Simulation summary

Within AM05, Sn3Ge8Pb in P3m1 is found to have a unit cell volume (Z = 1) of 329.6 Å³.
Within r²SCAN, Zr2Ba3O7 in I4/mmm is found to have a unit cell volume (24 atoms) of 386.2 Å³.
ordered Mg0.5Hg0.25Zn0.25S in I-42m was studied in r²SCAN, where its cell volume V equals 360.3 Å³ and its number of atoms in the cell equals 16.
Within PET-OMAD-S (machine-learned potential), Zr2TiN3 in P-3m1 is found to have a unit-cell volume (6 atoms) of 65.76 Å³ and a volume per atom of 10.96 Å³.
Rb2Pb2Se2S in C2/m was studied in r2SCAN+rVV10, where its volume of the unit cell (Z = 2) equals 499.5 Å³ and its volume per atom equals 35.68 Å³.
Within vdW-DF-cx, NiCaPN in P4/nmm is found to have a cell volume (8 atoms) of 106.6 Å³ and a volume per atom of 13.32 Å³.
SO2 in P21 was studied in CHGNet 0.3.0+D3(BJ) (machine-learned potential), where its cell volume equals 102.7 Å³ and its number of formula units Z equals 2.
P4SO7 in P-1 was studied in SevenNet-0+D3(BJ) (machine-learned potential), where its unit cell volume (24 atoms) equals 368.7 Å³.
AgNCO in R3m was studied in r²SCAN, where its cell volume V (hexagonal axes) equals 178.7 Å³ and its number of formula units Z equals 3.
Ag2YSb2 in Cmcm was studied in r²SCAN, where its unit cell volume (20 atoms) equals 462.8 Å³.
Within GGA-PBEsol, Ta3NbCo4Ge4 in P-43m is found to have a unit-cell volume (12 atoms) of 179.8 Å³ and a volume per atom of 14.98 Å³.
Within HSE, Zr6CBi in R-3 is found to have a volume of the conventional unit cell (hexagonal axes, 24 atoms) of 510.2 Å³ and a volume per atom of 21.26 Å³.
Within r²SCAN, Ti2AlB2 in Cmmm is found to have a cell volume V (10 atoms) of 113.2 Å³.
Within GGA-PBE, cubic mercury(II) fluoride is found to have a unit cell volume of 180.5 Å³ and a number of atoms in the cell of 12.
Within r2SCAN+rVV10, SnHfTl2Se4 in C2/c is found to have a unit cell volume (Z = 4) of 877.1 Å³ and a volume per atom of 27.41 Å³.
Within GGA-PBEsol, Ti2Si in I4/mcm is found to have a cell volume of 181.6 Å³, a number of atoms in the cell of 12 and a volume per atom of 15.13 Å³.
InTe2Se in P21/m was studied in r2SCAN+rVV10, where its conventional cell volume equals 237.8 Å³ and its number of atoms in the cell equals 8.
PbSiC2 in P3m1 was studied in GGA-PBE, where its unit cell volume equals 115.0 Å³, its number of formula units Z equals 2 and its volume per atom equals 14.38 Å³.
Within PET-MAD-S 1.6 (machine-learned potential), HgCdBeTe3 in Cm is found to have a unit cell volume (12 atoms) of 365.5 Å³ and a volume per atom of 30.46 Å³.
Zn9Sc2Ca in C2/m was studied in GGA-PBEsol, where its unit cell volume equals 393.9 Å³ and its number of atoms in the cell equals 24.
Within GGA-PBEsol, copper diphosphide in P21/c is found to have a unit-cell volume (12 atoms) of 187.1 Å³ and a volume per atom of 15.59 Å³.
Bi3Sn2Ag in R-3m was studied in r2SCAN+rVV10, where its unit cell volume (hexagonal axes) equals 2323 Å³, its number of formula units Z equals 12 and its volume per atom equals 32.26 Å³.
CdLuGe in P63mc was studied in AM05 (remark: doubtful), where its volume of the unit cell equals 123.1 Å³, its number of atoms in the cell equals 6 and its volume per atom equals 20.52 Å³.
cobalt metal in Fm-3m was studied in GGA-PBEsol (remark: doubtful), where its unit cell volume equals 39.96 Å³ and its number of atoms in the cell equals 4.
Within PET-OMat-S (machine-learned potential), PbAu2 in Fm-3m is found to have a cell volume of 316.1 Å³, a number of atoms in the cell of 12 and a volume per atom of 26.34 Å³.
Within r²SCAN, NbNa3Se4 in I-43m is found to have a unit cell volume of 412.6 Å³, a number of atoms in the cell of 16 and a volume per atom of 25.79 Å³.
In3Ga2AlN6 in P3m1 was studied in GFN1-xTB (tight binding), where its volume of the unit cell (12 atoms) equals 179.4 Å³.
Within r2SCAN+rVV10, Cu4NaAs2 in R-3m is found to have a unit cell volume (hexagonal axes, 21 atoms) of 333.7 Å³.
MgRbBO3 in P213 was studied in r²SCAN, where its cell volume (Z = 4) equals 333.6 Å³.
Within GGA-PBEsol, cubic perovskite barium titanium oxide is found to have a unit-cell volume of 62.97 Å³ and a number of formula units Z of 1.
Within B3LYP, Ti8Ga2GeO21 in Imm2 is found to have a unit cell volume (64 atoms) of 883.2 Å³.
Cu2NiIr2Ru3 in C222 was studied in PET-OMat-S (machine-learned potential), where its cell volume equals 211.5 Å³, its number of atoms in the cell equals 16 and its volume per atom equals 13.22 Å³.